Computed values

| Formula | Theory | Remark | Result |
|---|---|---|---|
| cubic ZrO2(110)/monoclinic SrBi2O4(100) stack | r2SCAN+rVV10 | - | work of separation 0.930 J/m²; minimum interfacial distance 2.23 Å; interface dipole 0.807 eV |
| orthorhombic Nb2C(100)/TaN(10-10) [P-62m] stack | r2SCAN+rVV10 | - | work of separation 3.83 J/m²; minimum interfacial distance 2.14 Å; work function difference (Nb2C minus TaN) -1.02 eV |
| cubic BeTe(111)B/monoclinic PbTi3O7(001) stack | r2SCAN+rVV10 | - | work of separation 1.38 J/m²; minimum interfacial distance 1.55 Å; interface dipole 0.679 eV |
| orthorhombic Si2CN4(100)/rhombohedral GeTe(11-20) stack, fit 2 | r2SCAN+rVV10 | - | work of separation 0.663 J/m²; minimum interfacial distance 1.92 Å; interface dipole 0.820 eV |
| hexagonal HfB2(10-11)/hexagonal V2AlC(0001) stack | r2SCAN+rVV10 | - | work of separation 4.57 J/m²; minimum interfacial distance 2.10 Å; work function difference (HfB2 minus V2AlC) -0.62 eV |
| monoclinic TaAs2(20-1)/cubic TaN(100) stack | r2SCAN+rVV10 | - | work of separation 1.99 J/m²; minimum interfacial distance 2.56 Å; work function difference (TaAs2 minus TaN) 1.99 eV |
| R-3m Bi(0001) on Fm-3m Cu(111) | r2SCAN+rVV10 | - | work of separation 1.21 J/m²; minimum interfacial distance 2.62 Å; work function difference (Bi minus Cu) -0.804 eV |
| cubic Ir(100)/orthorhombic HfGe2(010) stack | r2SCAN+rVV10 | - | work of separation 5.37 J/m²; minimum interfacial distance 2.68 Å; work function difference (Ir minus HfGe2) 1.92 eV |
| orthorhombic Mo2C(101)/cubic Rb2TeCl6(111) stack | r2SCAN+rVV10 | this method failed a lab check: work of separation | work of separation 1.64 J/m² |
| tetragonal Ca4P2O(101)/orthorhombic RuAl2(001) stack | r2SCAN+rVV10 | - | work of separation 1.50 J/m²; minimum interfacial distance 2.57 Å; interface dipole -2.33 eV |
| Pbam Pb3O4(100) on Pm-3m BaSnO3(110) | r2SCAN+rVV10 | - | work of separation 1.38 J/m²; minimum interfacial distance 2.06 Å; interface dipole -0.148 eV |
| tetragonal CuInTe2(110)/rhombohedral GeTe(11-20) stack | r2SCAN+rVV10 | - | work of separation 0.695 J/m²; minimum interfacial distance 2.65 Å; interface dipole -0.0275 eV |
| P4/mmm TiAlN2(001) [rock salt (100)] on Fm-3m HfB12(110) | r2SCAN+rVV10 | - | work of separation 3.25 J/m²; minimum interfacial distance 2.18 Å; work function difference (TiAlN2 minus HfB12) -2.74 eV |
| orthorhombic AlInN2(100) [wurtzite (11-20)]/rhombohedral LiCoO2(10-14) stack | r2SCAN+rVV10 | - | work of separation 2.18 J/m²; minimum interfacial distance 1.86 Å; interface dipole 0.981 eV |
| cubic Rh(100)/cubic TaIr3(100) stack, fit 2 | r2SCAN+rVV10 | - | work of separation 7.36 J/m²; minimum interfacial distance 2.71 Å; work function difference (Rh minus TaIr3) 0.0755 eV |
| Cmc21 Bi2SiO5(110) on Cmc21 ZrGeTe4(010) | r2SCAN+rVV10 | - | work of separation 0.259 J/m²; minimum interfacial distance 2.69 Å; interface dipole -0.446 eV |